1. NiRu3As4 in Pm, No. 6: r2SCAN elastic constant C11 324 GPa, elastic constant C12 126 GPa, elastic constant C13 120 GPa, elastic constant C22 260 GPa, elastic constant C23 133 GPa, elastic constant C33 253 GPa
2. Ga3AlAs3Sb in Cm: GFN1-xTB (tight binding) cell volume per atom 24.6 Å3/atom
3. BaPdGe2 in R-3m, No. 166: PBEsol Debye characteristic temperature from elastic data 223.7 K
4. MgCdTeS in P3m1, No. 156: perturbation theory (r²SCAN) optical dielectric constant (AMSET input) 5.5
5. YPS4 in P2_1/c, No. 14: r²SCAN+rVV10 shifted to the HSE06 gap direct absorption edge (α = 1 μm⁻¹) 3.53 eV, calculated E_onset − Eg 0.37 eV, direct absorption edge (α = 10 μm⁻¹) 4.16 eV, linear absorption coefficient (direct transitions, 589 nm) 0.00 per μm, ideal solar cell efficiency for a 0.5 μm thick absorber with direct absorption only 1.5 %
6. Ag2Hg2Te3O12 in P2_1/c, No. 14: r2SCAN incompressibility 74 GPa
7. K3Ag2HgF9 in C2/m: r2SCAN D(EF) with spin-orbit interaction 0.09 per eV per atom
8. CuHfSnS4 in Imma, No. 74: r2SCAN average QTAIM charge of Cu 0.62 e, average QTAIM charge of Hf 2.19 e, average QTAIM charge of Sn 1.40 e, average QTAIM charge of S -1.05 e